Computed values

Calculations on GaInN2 in P-4m2, #115 (-2.4% [001] uniaxial strain) with GGA-PBEsol yield an average volume per atom of 13.2 Å3/atom.